{"compound": "SbF4", "space_group": "P21/c", "method": "r2SCAN+rVV10", "CBM effective mass [m₀]": 1.20}
{"compound": "ZnBe2Se3", "space_group": "Cc", "system": "Se self-interstitial", "method": "r2SCAN with HSE06 band edges", "remark": "further charges may be stable", "(2+/+) defect level above the top of the valence band [eV]": 0.39, "(2+/+) defect level below the bottom of the conduction band [eV]": 3.14, "(+/0) defect level above the top of the valence band [eV]": 0.48, "donor ionization energy (+/0) [eV]": 3.06, "(0/2-) defect level above the top of the valence band [eV]": 2.73, "(0/2-) defect level below the bottom of the conduction band [eV]": 0.81}
{"compound": "CsScGeBr6", "space_group": "P312", "system": "under 4 GPa", "method": "SevenNet-0 (machine-learned potential)", "mean atomic volume [Å³ per atom]": 32.2}
{"compound": "Ta2NiO4Se2", "space_group": "C2/m", "method": "r2SCAN+rVV10", "heat of formation [eV per atom]": -2.10}
{"compound": "NbPt", "space_group": "P4/mmm", "method": "LDA", "mean atomic volume [Å³ per atom]": 15.5}
{"compound": "Mn2FeGe3", "space_group": "P212121", "method": "r2SCAN", "mean atomic volume [Å³ per atom]": 13.7}
{"compound": "Mn3Ni5", "space_group": "R-3m", "system": "under 2.5 GPa", "method": "PET-OMat-S (machine-learned potential)", "mean atomic volume [Å³ per atom]": 10.6}
{"compound": "GaF3", "space_group": "Cmcm", "system": "electrons", "method": "r2SCAN + SOC", "300 K Seebeck coefficient when doped to 1e+18 carriers per cubic centimeter [μV K⁻¹]": -408, "300 K Seebeck coefficient when doped to 1e+19 carriers per cubic centimeter [μV K⁻¹]": -217, "300 K Seebeck coefficient when doped to 1e+20 carriers per cubic centimeter [μV K⁻¹]": -70}
{"compound": "Si7C", "space_group": "P-43m", "method": "r2SCAN's bands fitted to HSE06's (with spin-orbit coupling)", "E_g used (HSE06+SOC, < 0 for band overlap) [eV]": 0.21}
{"compound": "Y6Ge3Se2S", "space_group": "C2/m", "system": "+1.5% biaxial strain in the (001) plane, other dimensions held", "method": "PBEsol", "softest optical mode frequency at q = 0 (negative if unstable) [cm⁻¹]": 96.82}
{"compound": "Cs2Cu2CrS4", "space_group": "P42/mcm", "method": "r2SCAN", "V_zz(S) [×10²¹ V/m²]": -4.63, "η_Q(S)": 0.22, "magnitude of C_Q(S) [MHz]": 7.76, "S NQR frequency ν_NQR (highest line) [MHz]": 3.91}
{"compound": "Li3Ag2AuGa4Al2O12", "space_group": "Cmcm", "method": "r2SCAN", "heat of formation [eV per atom]": -2.04}
{"compound": "TeSO4", "space_group": "Cc", "method": "HSE06", "calculated VBM–CBM gap [eV]": 4.19}
{"compound": "MgCuZn", "space_group": "Imma", "method": "r2SCAN", "copper 3d density of states at the Fermi energy per eV per copper atom": 0.057, "zinc 3d density of states at the Fermi energy per eV per zinc atom": 0.005}
{"compound": "Ca5YGa6", "space_group": "Immm", "method": "r2SCAN", "real part of the dielectric function at 633 nm": -6.7, "ε″(633 nm)": 18}
{"compound": "Fm-3m Ag(110)/P-4m2 InGaP2(112) [zincblende (110)] interface, coincidence cell 2", "method": "r2SCAN+rVV10", "remark": "this method failed a lab check: work of separation", "work of separation [J m⁻²]": 1.34}